We ran r²SCAN+U shifted to the HSE06 gap on Rb2MgVF6 in Fm-3m and found that its lowest photon energy with direct absorption coefficient α_dir ≥ 10 μm⁻¹ is 9.59 eV, its 589 nm absorption coefficient due to k-conserving transitions is 0.00 per μm and its η_max of an ideal 0.5 μm thick solar cell (direct transitions only) is 0.0 %.
When double perovskite NaBa2ReO6 is calculated with r²SCAN shifted to the HSE06 gap, the lowest photon energy with direct absorption coefficient α_dir ≥ 10 μm⁻¹ is 3.91 eV, the 589 nm absorption coefficient due to k-conserving transitions is 0.00 per μm and the η_max of an ideal 0.5 μm thick solar cell (direct transitions only) is 0.8 %.